Compound	Symmetry	Theory	Remark	Result
monoclinic Mg₂SiAl₂	P2/m	PET-OMAD-S (machine-learned potential)	-	G_Hill 20.06 GPa; Hill Young's modulus EH 54.20 GPa; ω_max(Γ) of the simulation cell 342.4 cm⁻¹; isotropic Poisson ratio (VRH) 0.351; longitudinal sound speed in the polycrystalline material 5.978 km s⁻¹; polycrystalline shear wave velocity 2.864 km s⁻¹
triclinic In₂AlGaS₄	P1	PET-OMat-S (machine-learned potential)	-	G_Hill 9.59 GPa; Hill Young's modulus EH 22.91 GPa; isotropic Poisson ratio (VRH) 0.195; longitudinal sound speed in the polycrystalline material 2.681 km s⁻¹; polycrystalline shear wave velocity 1.651 km s⁻¹; θD^el 181.2 K
hexagonal ScInS₂	P6₃/mmc	PET-OMAD-S (machine-learned potential)	-	G_Hill 30.63 GPa; Hill Young's modulus EH 76.96 GPa; relative energy vs. the R3m polymorph -14.33 meV/atom; isotropic Poisson ratio (VRH) 0.256; longitudinal sound speed in the polycrystalline material 4.643 km s⁻¹; polycrystalline shear wave velocity 2.658 km s⁻¹
trigonal ZrP₂O₆H₂	P3̄m1	rev-vdW-DF2	-	G_Hill 25.49 GPa; Hill Young's modulus EH 63.14 GPa; elastic tensor component C11 174.9 GPa; elastic tensor component C12 54.35 GPa; elastic tensor component C13 16.76 GPa
tetragonal ZrAg₅	P4/mmm	EAM (force field)	-	G_Hill 25.67 GPa; Hill Young's modulus EH 70.88 GPa; elastic tensor component C11 129.5 GPa; elastic tensor component C12 67.10 GPa; elastic tensor component C13 96.71 GPa; elastic tensor component C33 119.6 GPa
rhombohedral AuScO₂	R3̄m	DFT (PBEsol)	-	G_Hill 44.09 GPa; Hill Young's modulus EH 120.5 GPa; ω_max(Γ) of the simulation cell 661.6 cm⁻¹; isotropic Poisson ratio (VRH) 0.366; longitudinal sound speed in the polycrystalline material 4.991 km s⁻¹; polycrystalline shear wave velocity 2.291 km s⁻¹
monoclinic SnPbGe₃Si₃	Pm	DFT (PBEsol)	-	G_Hill 37.63 GPa; Hill Young's modulus EH 93.84 GPa; ω_max(Γ) of the simulation cell 355.2 cm⁻¹; ΔH_mix relative to Sn₂Ge₃Si₃ (Amm2) and Pb₂Ge₃Si₃ (Amm2) 2.139 meV/atom; isotropic Poisson ratio (VRH) 0.247; longitudinal sound speed in the polycrystalline material 4.630 km s⁻¹
tetragonal Hf₅Mn₄Ru	P4/mmm	MACE-MPA-0 (machine-learned potential)	-	G_Hill 81.87 GPa; Hill Young's modulus EH 205.5 GPa; elastic tensor component C11 272.9 GPa; elastic tensor component C12 75.54 GPa; elastic tensor component C13 74.62 GPa; elastic tensor component C33 263.8 GPa
hexagonal Cs₃AgTe	P6₃/m	DFT (PBEsol)	-	G_Hill 3.58 GPa; Hill Young's modulus EH 9.81 GPa; elastic tensor component C11 14.54 GPa; elastic tensor component C12 9.95 GPa; elastic tensor component C13 10.42 GPa; elastic tensor component C33 26.07 GPa
orthorhombic Hf₂CuB₂	Cmmm	PET-OMAD-S (machine-learned potential)	-	G_Hill 110.2 GPa; Hill Young's modulus EH 270.6 GPa; isotropic Poisson ratio (VRH) 0.228; longitudinal sound speed in the polycrystalline material 5.152 km s⁻¹; polycrystalline shear wave velocity 3.057 km s⁻¹; θD^el 434.8 K
LaCu2Ga	P63/mmc	SevenNet-0 (machine-learned potential)	doubtful: it relaxed to a cell whose proportions differ from the given one's by over 8%	G_Hill 19.55 GPa; Hill Young's modulus EH 54.12 GPa; elastic tensor component C11 116.0 GPa; elastic tensor component C12 78.03 GPa; elastic tensor component C13 66.63 GPa; elastic tensor component C33 76.56 GPa
trigonal CsKTeF₆	P312	SevenNet-l3i5 (machine-learned potential)	-	G_Hill 6.82 GPa; Hill Young's modulus EH 18.29 GPa; elastic tensor component C11 36.48 GPa; elastic tensor component C12 22.01 GPa; elastic tensor component C13 14.01 GPa; elastic tensor component C33 18.05 GPa
hexagonal Zr₃Ti₃Sn₂Si	P6̄2m	PET-MAD-S 1.6 (machine-learned potential)	-	G_Hill 52.36 GPa; Hill Young's modulus EH 133.3 GPa; elastic tensor component C11 159.7 GPa; elastic tensor component C12 67.67 GPa; elastic tensor component C13 71.59 GPa; elastic tensor component C33 142.6 GPa
cubic CaYCu₄	F4̄3m	PET-MAD-S 1.6 (machine-learned potential)	-	G_Hill 19.07 GPa; Hill Young's modulus EH 52.88 GPa; elastic tensor component C11 95.59 GPa; elastic tensor component C12 68.67 GPa; elastic tensor component C44 24.08 GPa; isotropic Poisson ratio (VRH) 0.387
tetragonal CdZnGe₂Bi₄	I4̄	PET-OMat-S (machine-learned potential)	-	G_Hill 11.72 GPa; Hill Young's modulus EH 31.60 GPa; elastic tensor component C11 43.38 GPa; elastic tensor component C12 30.85 GPa; elastic tensor component C13 29.30 GPa; elastic tensor component C33 45.29 GPa
BaSbH	P1	SevenNet-0 (machine-learned potential)	-	G_Hill 10.78 GPa; Hill Young's modulus EH 28.59 GPa; isotropic Poisson ratio (VRH) 0.326; longitudinal sound speed in the polycrystalline material 2.930 km s⁻¹; polycrystalline shear wave velocity 1.488 km s⁻¹; θD^el 160.6 K
NiAlH6	R-3	PET-OMat-S (machine-learned potential)	-	G_Hill 38.32 GPa; Hill Young's modulus EH 84.08 GPa; elastic tensor component C11 80.14 GPa; elastic tensor component C12 -1.90 GPa; elastic tensor component C13 14.90 GPa; elastic tensor component C33 104.3 GPa
tetragonal Fe₄MnRuPt₄Ni₂	P4mm	PET-OMat-S (machine-learned potential)	-	G_Hill 83.99 GPa; Hill Young's modulus EH 215.8 GPa; elastic tensor component C11 296.7 GPa; elastic tensor component C12 55.93 GPa; elastic tensor component C13 137.7 GPa; elastic tensor component C33 252.3 GPa
Cu2CdTiSe2Te2	Fmm2	PET-MAD-S 1.6 (machine-learned potential)	-	G_Hill 14.87 GPa; Hill Young's modulus EH 41.06 GPa; isotropic Poisson ratio (VRH) 0.381; longitudinal sound speed in the polycrystalline material 3.713 km s⁻¹; polycrystalline shear wave velocity 1.628 km s⁻¹; θD^el 184.9 K
trigonal Ga₂AlPSb₂	P3m1	PET-OMat-S (machine-learned potential)	-	G_Hill 30.22 GPa; Hill Young's modulus EH 75.87 GPa; elastic tensor component C11 95.10 GPa; elastic tensor component C12 31.94 GPa; elastic tensor component C13 24.96 GPa; elastic tensor component C33 111.6 GPa
monoclinic Ta₃Si₅Ge	C2	PET-MAD-S 1.6 (machine-learned potential)	-	G_Hill 134.0 GPa; Hill Young's modulus EH 315.6 GPa; isotropic Poisson ratio (VRH) 0.178; longitudinal sound speed in the polycrystalline material 5.965 km s⁻¹; polycrystalline shear wave velocity 3.734 km s⁻¹; θD^el 502.0 K
Hf4CrCN4	I4mm	SevenNet-l3i5 (machine-learned potential)	-	G_Hill 115.3 GPa; Hill Young's modulus EH 301.1 GPa; elastic tensor component C11 396.4 GPa; elastic tensor component C12 198.6 GPa; elastic tensor component C13 162.4 GPa; elastic tensor component C33 489.9 GPa
cubic Rb₂ZrF₆	Fm3̄m	DFT (PBEsol)	-	G_Hill 5.37 GPa; Hill Young's modulus EH 14.36 GPa; elastic tensor component C11 22.48 GPa; elastic tensor component C12 10.66 GPa; elastic tensor component C44 5.05 GPa
Cu2InSn	Pmc21	PET-OMat-S (machine-learned potential)	-	G_Hill 23.14 GPa; Hill Young's modulus EH 62.79 GPa; relative energy vs. the Pmmn polymorph 21.20 meV/atom; isotropic Poisson ratio (VRH) 0.356; longitudinal sound speed in the polycrystalline material 3.568 km s⁻¹; polycrystalline shear wave velocity 1.685 km s⁻¹
rhombohedral Ge₂Si₇C	R3m	PET-OMat-S (machine-learned potential)	-	G_Hill 57.74 GPa; Hill Young's modulus EH 141.4 GPa; elastic tensor component C11 159.4 GPa; elastic tensor component C12 45.50 GPa; elastic tensor component C13 41.61 GPa; elastic tensor component C33 196.9 GPa
cubic Zn₆SnO₈	Fm3̄m	PET-OMAD-S (machine-learned potential)	-	G_Hill 55.05 GPa; Hill Young's modulus EH 147.0 GPa; elastic tensor component C11 199.4 GPa; elastic tensor component C12 123.0 GPa; elastic tensor component C44 70.35 GPa; isotropic Poisson ratio (VRH) 0.335
CdSbSe2I	C2/m	SevenNet-0 (machine-learned potential)	-	G_Hill 6.78 GPa; Hill Young's modulus EH 17.40 GPa; isotropic Poisson ratio (VRH) 0.283; longitudinal sound speed in the polycrystalline material 2.025 km s⁻¹; polycrystalline shear wave velocity 1.114 km s⁻¹; θD^el 117.0 K
orthorhombic TiNbPd₁₄	Cmmm	MACE-MPA-0 (machine-learned potential)	-	G_Hill 68.03 GPa; Hill Young's modulus EH 180.4 GPa; ω_max(Γ) of the simulation cell 220.3 cm⁻¹; ΔH_mix relative to TiPd₇ (I4/mmm) and NbPd₇ (I4/mmm) -2.588 meV/atom; isotropic Poisson ratio (VRH) 0.326; longitudinal sound speed in the polycrystalline material 4.900 km s⁻¹
monoclinic Y₅HfN₆	C2/m	PET-OMAD-S (machine-learned potential)	-	G_Hill 137.4 GPa; Hill Young's modulus EH 333.2 GPa; isotropic Poisson ratio (VRH) 0.213; longitudinal sound speed in the polycrystalline material 7.240 km s⁻¹; polycrystalline shear wave velocity 4.374 km s⁻¹; θD^el 602.8 K
Pd2Au3CuSn6	C2/m	PET-OMat-S (machine-learned potential)	-	G_Hill 20.74 GPa; Hill Young's modulus EH 57.30 GPa; isotropic Poisson ratio (VRH) 0.382; longitudinal sound speed in the polycrystalline material 3.302 km s⁻¹; polycrystalline shear wave velocity 1.444 km s⁻¹; θD^el 173.3 K
rhombohedral HgZn₆S₇	R3m	PET-OMat-S+D3(BJ) (machine-learned potential)	-	G_Hill 30.10 GPa; Hill Young's modulus EH 79.27 GPa; elastic tensor component C11 117.7 GPa; elastic tensor component C12 49.31 GPa; elastic tensor component C13 44.83 GPa; elastic tensor component C33 136.0 GPa
FePt4Ni2Pd	Pm	SevenNet-0 (machine-learned potential)	-	G_Hill 59.37 GPa; Hill Young's modulus EH 163.9 GPa; isotropic Poisson ratio (VRH) 0.381; longitudinal sound speed in the polycrystalline material 4.405 km s⁻¹; polycrystalline shear wave velocity 1.934 km s⁻¹; θD^el 270.6 K